When Cr2Pt3 [I4/mmm] is calculated with r2SCAN (remark: doubtful: it relaxed to a cell whose proportions differ from the given one's by over 8%), the density of electronic states g(E) within roughly 0.2 eV on either side of the Fermi level is 0.941 states/eV per atom, the DOS spin polarization near E_F is 66.67 %, the isotropic shear modulus μ (Hill approximation) is 81.98 GPa, the VRH-averaged elastic modulus E is 216.5 GPa, the elastic stiffness c11 is 294.2 GPa and the elastic stiffness c12 is 141.2 GPa. When Al5N3As2 [R3m] is calculated with r2SCAN, the density of electronic states g(E) within roughly 0.2 eV on either side of the Fermi level is 0.151 states/eV per atom.